Computed values

1. CdAsTe$_{3}$ (C2/m): PBE+D3(BJ) volume of the conventional unit cell (20 atoms) 614.3 Å³, volume per atom 30.71 Å³
2. Mg$_{2}$In$_{3}$AlO$_{8}$ (R$\bar{3}$m): DFT-r2SCAN volume of the conventional unit cell (hexagonal axes, 42 atoms) 502.5 Å³, volume per atom 11.96 Å³